crystal	symmetry	case	theory	remark	result	lab value
V$_6$RhSi	No. 200	-	r2SCAN+rVV10	-	bulk modulus B$_0$ 223 GPa	-
Cs2Ni3S4	P63/mmc	interstitial S	DD-RSH-CAM	further charges may be stable	(1−/0) level relative to the valence band maximum 0.70 eV; (1−/0) level's depth below the conduction band minimum 3.58 eV	-
ordered Hf$_{0.5}$Zr$_{0.5}$	No. 187	(0001)-plane biaxial strain: +2%	PBEsol	-	atomic volume 23 A^3/atom	-
GeI3	R-3	-	r2SCAN+D3(BJ)	-	effective mass of electrons 1.12 m0	-
Na2(UO2)3(P2O7)2	P-1	-	r2SCAN	-	formation energy from the elements -2.8 eV per atom	-
Cd2Zn5S5Se2	R3m	-	PBEsol	-	formation energy from the elements -0.7 eV per atom	-
Y$_2$Ni$_3$Ga$_4$Al	No. 115	-	r2SCAN	-	4d orbital population per Y atom (occupied states) 2.1; barycentre of the filled part of the Y 4d band referenced to the Fermi energy -2.39 eV; 3d orbital population per Ni atom (occupied states) 8.9; barycentre of the filled part of the Ni 3d band referenced to the Fermi energy -1.81 eV; 4s orbital population per Ga atom (occupied states) 1.1; barycentre of the filled part of the Ga 4s band referenced to the Fermi energy -6.84 eV	-
MgPtAu2O4	P2/m	-	HSE06+SOC	-	thermopower S (undoped, T = 600 K) 166 μV K⁻¹; thermopower S (undoped, T = 900 K) 92 μV K⁻¹	-
SmY3V4O16	C222	-	r2SCAN	-	ΔE(VB1–VB2) 0.03 eV	-
La$_3$IrBiO	No. 11	-	r2SCAN+rVV10	-	avg. Bader charge (La) 1.59 e; avg. Bader charge (Ir) -1.84 e; avg. Bader charge (Bi) -1.57 e; avg. Bader charge (O) -1.36 e	-
FeAsP	No. 31	-	r2SCAN	-	effective mass of electrons along the crystallographic c axis 0.96 m0; electron effective mass along the a axis 1.0 m0; m$_e$*[010] 2.7 m0	-
Rb$_4$OCl	No. 15	-	r2SCAN+rVV10	-	ω$_p$ 1.47 eV; v$_F$,rms 3.78 ×10⁵ m/s; electrical resistivity times electron MFP 90.9 ×10⁻¹⁶ Ω m²; minimum plasma frequency 0.87 eV; ħω_p (max) 1.73 eV; resistivity–mean free path product along the best axis 62.2 ×10⁻¹⁶ Ω m²	-
NbCoAl	No. 107	Mn-on-Nb substitution (Mn$_\text{Nb}$), 1 in every 9 substituted	mBEEF	-	density of electronic states g(E) within roughly 0.4 eV on either side of the Fermi level 0.645 states/eV per atom; spin polarization near the Fermi level -10.68 %; total magnetization of the cell 14.51 Bohr magnetons; largest on-site spin moment 3.683 Bohr magnetons	-
BaLa3Y2Sb2Te4	P4/mmm	-	r2SCAN+rVV10	-	shear modulus μ 30 GPa; modulus of elasticity in tension 75 GPa	-
CoFeS$_4$	No. 14	-	r2SCAN	-	atomic volume 14 A^3/atom	-
rocksalt TlCl	-	-	PET-OMAD-S (machine-learned potential)	-	bulk modulus B$_0$ 23 GPa	TlCl (Pm-3m): bulk modulus = 23.6 GPa